## Lu2ZrO5 in Cmcm, interstitial Zr, in the growth that favours it most
r2SCAN with HSE06 band edges results
remark: further charges may be stable
formation energy E$_{f}$ of the defect with charge +3 for a Fermi level at the top of the valence band: -9.71 eV
formation energy E$_{f}$ of the defect with charge +2 for a Fermi level at the top of the valence band: -5.69 eV
formation energy E$_{f}$ of the defect with charge +1 for a Fermi level at the top of the valence band: -1.73 eV
formation energy E$_{f}$ of the defect with charge 0 for a Fermi level at the top of the valence band: 3.02 eV
formation energy E$_{f}$ of the defect with charge -1 for a Fermi level at the top of the valence band: 8.31 eV

## monoclinic Ag$_{3}$BiBr$_{2}$Cl$_{6}$ in C2/m
r2SCAN+rVV10 results
magnetic moment: 0.00 Bohr magnetons per atom

## monoclinic TlCuScCl$_{6}$ in C2
r2SCAN+rVV10 shifted to the HSE06 gap results
calculated blueshift of the absorption onset from the bandgap: 0.07 eV
direct absorption onset at α = 10 μm⁻¹: 2.42 eV
direct absorption coefficient at 589 nm: 0.00 per μm
ideal PCE at 0.5 μm absorber thickness (direct transitions only): 14.0 %

## cubic YbZn$_{13}$ in Fm$\bar{3}$c
r²SCAN results
plasma frequency ω$_{p}$: 3.56 eV
r.m.s. Fermi speed: 6.61 ×10⁵ m/s
bulk resistivity × electron mean free path: 27.6 ×10⁻¹⁶ Ω m²

## hexagonal Ca$_{2}$Mg$_{3}$Zn$_{3}$Ge$_{3}$ in P$\bar{6}$2m
r²SCAN results
E$_{form}$: -0.45 eV/atom

## IrInS in Pmn21
r²SCAN results
E$_{form}$: -0.41 eV/atom

## tetragonal Ba$_{3}$PbMgUO$_{9}$ in P4/nmm
r²SCAN results
E$_{form}$: -2.83 eV/atom

## monoclinic Ra$_{2}$AcTaO$_{6}$ in C2/m
r²SCAN results
energy above hull (E$_{hull}$): 0.0 meV per atom
cohesive energy of the solid: 6.42 eV/atom
mass per unit volume: 9.15 g/cm3
heat of formation with spin-orbit effects included: -3.267 eV/atom

## Ta3Mn in P4/mmm
r²SCAN results
mass per unit volume: 15.36 g/cm3
mean nearest-neighbour distance: 2.717 angstrom
unit-cell edge length a: 3.125 angstrom
lattice constant c: 6.618 angstrom
Mn-site bond length averaged over the 14 nearest neighbours: 2.892 angstrom

## trigonal RbKTl$_{2}$Te$_{2}$ in P$\bar{3}$m1
r2SCAN+rVV10 results
volume per atom: 35.8 Å³ per atom

## cubic TiAgCo$_{4}$ in F$\bar{4}$3m
LDA results
magnetic moment: 0.69 Bohr magnetons per atom

## amorphous zinc gallium indium oxide (Zn$_{0.79}$Ga$_{0.13}$In$_{0.08}$O$_{1.105}$)
r2SCAN+rVV10 results
remark: a learned potential made the glass; this method failed its lab check; its conductivities tend to be low
κ$_{AF}$(300 K): 0.760 W m⁻¹ K⁻¹
thermal diffusivity α at 300 K: 0.286 mm²/s